First-principles data

Crystal & Symmetry & Functional & Remark & Total spin moment [μB per formula unit] \\
\hline
FeI$_3$Br$_4$ & Imm2 & r2SCAN+U+rVV10 & - & 0.00 \\
TaO(AsO$_4$) & Cmc2$_1$ & r2SCAN & - & 0.00 \\
BaMgTe$_2$ & Pnma & r2SCAN+rVV10 & - & 0.00 \\
MnAl$_{12}$ & Im$\bar{3}$ & r2SCAN & - & 0.00 \\
hexagonal chromium monotelluride & - & PBEsol & not the ground state & 0.00 \\
Tm$_3$Rh$_2$In$_4$ & P$\bar{6}$ & PBE & 4f moments left out & 0.00 \\
monoclinic rubidium tantalate & C2/m & r2SCAN & - & 0.00 \\
InPSe2S2 & P1 & HSE06+D3 & - & 0.00 \\
Y3TcRuSi3 & Cmc21 & r2SCAN & - & 0.00 \\
Ba$_2$EuZn$_2$ & Cmcm & r2SCAN & - & 0.00 \\
FeClF & P4$_2$/mmc & r2SCAN+U & - & 0.00 \\
CoMn2O4 & I41/amd & r2SCAN+U+rVV10 & the magnetic order is undecided & 0.00 \\
CoRu$_2$S$_4$ & R3m & r2SCAN & the magnetic order is undecided & 0.00 \\
CuZn$_5$O$_6$ & Cm & PBE & another spin order may be lower & 0.99 \\
rutile-type chromium dioxide & - & rev-vdW-DF2+U & - & 2.00 \\
NbReS$_3$Se & P3m1 & HSE06+D3(BJ) & - & 0.24 \\